Calculated properties

Task: estimate the PBEsol+DMFT result for tetragonal ZrNiGeAs (space group P4/nmm) (+1.5% shear deformation between [110] and [001]).
Answer: electronic heat capacity coefficient γ 7.656 mJ/(mol K²)